Calculated properties

Co-B-Ni metallic glass (20 at.% B and 5 at.% Ni, balance Co) / r²SCAN (remark: a learned potential made the glass) / harmonic lattice specific heat CV at 100 K 0.226 kJ/(kg K) / harmonic lattice specific heat CV at 150 K 0.321 kJ/(kg K) / harmonic lattice specific heat CV at 200 K 0.377 kJ/(kg K) / harmonic lattice specific heat CV at 250 K 0.413 kJ/(kg K) / harmonic lattice specific heat CV at room temperature 0.437 kJ/(kg K) / harmonic lattice specific heat CV at 400 K 0.464 kJ/(kg K)
amorphous Ga22Te53S25 / r²SCAN+rVV10 (remark: a learned potential made the glass; the alloy has partly unmixed) / harmonic lattice specific heat CV at 500 K 0.268 kJ/(kg K) / harmonic lattice specific heat CV at 600 K 0.270 kJ/(kg K)
a-Se-Si-Te (40 at.% Si and 8 at.% Te, balance Se) / r²SCAN+rVV10 (remark: a learned potential made the glass) / harmonic lattice specific heat CV at 500 K 0.380 kJ/(kg K) / harmonic lattice specific heat CV at 600 K 0.386 kJ/(kg K)
amorphous hafnium tantalum barium oxide (Hf0.56Ta0.34Ba0.1O2.07) / r²SCAN+rVV10 (remark: a learned potential made the glass) / harmonic lattice specific heat CV at 100 K 0.123 kJ/(kg K) / harmonic lattice specific heat CV at 150 K 0.178 kJ/(kg K) / harmonic lattice specific heat CV at 200 K 0.221 kJ/(kg K) / harmonic lattice specific heat CV at 250 K 0.254 kJ/(kg K) / harmonic lattice specific heat CV at room temperature 0.278 kJ/(kg K) / harmonic lattice specific heat CV at 400 K 0.309 kJ/(kg K)